Crystal; Space group; Functional; Calculated band-gap energy [eV]
triclinic C10H8O2; P-1; r2SCAN+rVV10; 3.78
rhombohedral InBN2; R3m; GW (G0W0 from HSE06); 2.31